First-principles data

Task: estimate the GGA-PBE result for cubic BiPb (space group Pm-3m).
Answer: unit cell volume (Z = 1) 63.96 Å³

Task: estimate the GGA-PBE result for tetragonal Ca2O6TaTi (space group I4/m).
Answer: unit cell volume (Z = 2) 241.0 Å³

Q: What does r²SCAN give for tetragonal Ru4Ta5W (space group P4/mmm)?
A: The unit cell volume is 159.4 Å³ and the number of atoms in the cell is 10.

Q: What does r²SCAN give for In3BiTe2 (space group I4/mmm)?
A: The unit cell volume (12 atoms) is 364.9 Å³ and the volume per atom is 30.41 Å³.

Q: What does GGA-PBEsol give for rhombohedral MgSb2Zr (space group R-3m)?
A: The unit cell volume (hexagonal axes) is 300.2 Å³ and the number of formula units Z is 3.

Task: estimate the MACE-MPA-0+D3(BJ) (machine-learned potential) result for cubic AlLaO3 (space group Pm-3m).
Answer: unit cell volume (Z = 1) 54.40 Å³

Task: estimate the GGA-PBEsol result for orthorhombic BaSi2.
Answer: unit cell volume 672.5 Å³, number of formula units Z 8 and volume per atom 28.02 Å³

Q: What does r²SCAN give for monoclinic Be7Cr14Ni8O40Sn2 (space group Pm)?
A: The unit cell volume is 690.1 Å³ and the number of formula units Z is 1.